First-principles data

copper indium diselenide (CuInSe2) [Pna21] / DFT-r2SCAN / cell volume V 393.3 Å³ / number of formula units Z 4 / volume per atom 24.58 Å³
rutile-type silica / MACE-MPA-0+D3(BJ) (machine-learned potential) / cell volume V (Z = 2) 47.91 Å³ / volume per atom 7.986 Å³